LDA gives WS3 (P6/mmm) a unit cell volume (Z = 3) of 322.0 Å³.
r2SCAN+rVV10 predicts that ordered Hf0.8Zr0.2Se1.6Te0.4 (P3m1) has a unit cell volume of 396.0 Å³ and a number of atoms in the cell of 15.
PBEsol predicts that Cd2Mg3S3Se2 (R3m) has a unit cell volume (hexagonal axes) of 745.9 Å³ and a number of formula units Z of 3.
PET-OMat-S (machine-learned potential) predicts that Ba4MgIn3 (R-3m) has a unit cell volume (hexagonal axes) of 949.8 Å³, a number of formula units Z of 3 and a volume per atom of 39.57 Å³.
HSE06 gives Cu2HgCl2Br2 (C2) a unit cell volume of 379.6 Å³ and a number of atoms in the cell of 14.
optPBE-vdW gives NiAuPd3In (P-6m2) a unit cell volume (Z = 1) of 97.72 Å³ and a volume per atom of 16.29 Å³.
r2SCAN predicts that SrZn5 (P6/mmm) has a unit cell volume (6 atoms) of 116.4 Å³.
r2SCAN predicts that MnCo5Al6 (P4/mmm) has a unit cell volume of 140.2 Å³ and a number of formula units Z of 1.
MACE-MPA-0 (machine-learned potential) predicts that Au5Si3 (P4/mmm) has a unit cell volume (8 atoms) of 139.9 Å³ and a volume per atom of 17.49 Å³.
r2SCAN gives Ni2Ir5Pt2 (P-3m1) a unit cell volume of 124.6 Å³ and a number of formula units Z of 1.
PBE gives HfSiO4 (hafnium silicate) (I-4m2) a unit cell volume of 138.1 Å³, a number of atoms in the cell of 12 and a volume per atom of 11.50 Å³.
vdW-DF2 gives α-tin monosulfide a unit cell volume (Z = 4) of 237.1 Å³.
rVV10 gives SnSSe (Pccm) a unit cell volume of 373.3 Å³, a number of formula units Z of 4 and a volume per atom of 31.11 Å³.
r2SCAN gives LiMnC (F-43m) a unit cell volume (12 atoms) of 117.8 Å³.
r2SCAN predicts that HfNbO3N (P21) has a unit cell volume (12 atoms) of 134.5 Å³.
r2SCAN gives ordered InAs0.8Sb0.2 (R3m) a unit cell volume (hexagonal axes) of 894.2 Å³ and a number of atoms in the cell of 30.